r2SCAN gives ZrNb14W (Cmmm) a reflectance at a wavelength of 450 nm of 57 %, a reflectance at a wavelength of 550 nm of 53 %, a reflectance at a wavelength of 633 nm of 55 % and a reflectance at a wavelength of 650 nm of 56 %.

r2SCAN gives CoAgZn$_6$ (#123) a ratio of absorption cross-section to particle volume for a small sphere suspended in water at wavelengths of 400 to 700 nm of 12 μm²/μm³ and a ratio of absorption cross-section to particle volume for a small sphere suspended in water at wavelengths of 700 to 1350 nm of 3.7 μm²/μm³.

SevenNet-0 (machine-learned potential) gives Fe$_6$ZnGe (#123) a volume of 12 Å3/atom.

HSE06 predicts that PtTiGeSi (P4mm) has an elastic stiffness c13 of 127.0 GPa, an elastic stiffness c33 of 304.8 GPa, an elastic stiffness c44 of 71.59 GPa and a Hill-averaged Poisson ratio of 0.340.